Computed values

## Nb2SnC MAX phase
r2SCAN, from the Fermi surface results
average plasma frequency: 5.42 eV

## hexagonal SrAgSn (P63/mmc)
r2SCAN+rVV10, from the Fermi surface results
average plasma frequency: 3.98 eV

## NbFeRh2 (P4/mmm)
r2SCAN, from the Fermi surface results
average plasma frequency: 4.75 eV

## hexagonal ScRuGe (P-62m)
r2SCAN, from the Fermi surface results
average plasma frequency: 2.87 eV

## L12 Fe3Ga (Pm-3m)
r2SCAN, from the Fermi surface results
average plasma frequency: 3.73 eV

## rhombohedral Y3Pd2 (R-3)
r2SCAN, from the Fermi surface results
average plasma frequency: 1.85 eV

## tetragonal Fe2PtCu (P4/mmm)
r2SCAN, from the Fermi surface results
average plasma frequency: 6.64 eV

## rhombohedral CsY3Zn4Te2 (R-3m)
r2SCAN, from the Fermi surface results
average plasma frequency: 2.15 eV